Calculated properties

Ba2SrSi6 (R-3) by DFT-PBEsol => mean linear expansion coefficient α at room temperature 10.91 ppm/K, Grüneisen γ(300 K) 1.159, CP(T = 300 K) 207.99 J/(mol K), entropy at 298.15 K 275.76 J/(mol K)